NiIn alloyed with Zn at 1 of 12 Ni positions; r2SCAN; volume change on forming from the elements -7.00 %; heat of formation -0.2120 eV/atom; energy above competing phases 0.0133 eV/atom
CuAl2 alloyed with Bi at 2 of 16 Al positions; r2SCAN (remark: it fails the test of stability); volume change on forming from the elements -3.26 %; heat of formation -0.0408 eV/atom; energy above competing phases 0.12 eV/atom
Ni13In9 alloyed with Zn at 4 of 13 Ni positions; r2SCAN; volume change on forming from the elements -12.8 %; heat of formation -0.135 eV/atom; energy above competing phases 0.092 eV/atom
FeSn2 phase; r2SCAN; volume change on forming from the elements -13.2 %; heat of formation 17.88 kJ/mol; energy above competing phases 18.0 kJ/mol; Young's modulus 125 GPa; bulk modulus 75 GPa; shear modulus 51 GPa